First-principles data

ZrMn2 in P63/mmc by r2SCAN meta-GGA -> magnetic moment 0.00 μB/formula unit
AgInSn in Fmmm by r2SCAN meta-GGA -> magnetic moment 0.00 μB/formula unit
Ti2Pt3 in Cmcm by r2SCAN meta-GGA -> magnetic moment 0.00 μB/formula unit
Fe13Ge3 in Pm-3m by DFT (PBEsol) -> magnetic moment 24.61 μB/formula unit
Na2ZnSnS4 in I-4 by PBE0 -> magnetic moment 0.00 μB/formula unit
KBe2PuCl8 in R-3 by r2SCAN+rVV10 -> magnetic moment 5.00 μB/formula unit
Ti4CoAg in P4/mmm by WC -> magnetic moment 0.35 μB/formula unit
Zn3NiS4 in Pm-3m by r2SCAN meta-GGA -> magnetic moment 0.00 μB/formula unit
NaLi3(SO4)2 in P-1 by HSE06 hybrid DFT -> magnetic moment 0.00 μB/formula unit
Al5As3S3 in Pmm2 by HSE06+D3 -> magnetic moment 0.00 μB/formula unit
Be5Te4S in P21 by r2SCAN+rVV10 -> magnetic moment 0.00 μB/formula unit
Fe2CoPd3 in P2/m by HSE06 hybrid DFT (remark: another spin order may be lower) -> magnetic moment 10.09 μB/formula unit
CaFeO2 in P-4m2 by r2SCAN+U+rVV10 -> magnetic moment 0.00 μB/formula unit
NaPdO(AsO4) in C2/c by r2SCAN meta-GGA -> magnetic moment 0.02 μB/formula unit
CaNi2Cl6 in Fddd by r2SCAN+U -> magnetic moment 4.00 μB/formula unit
MgRu4Si3 in Im-3m by r2SCAN meta-GGA -> magnetic moment 0.00 μB/formula unit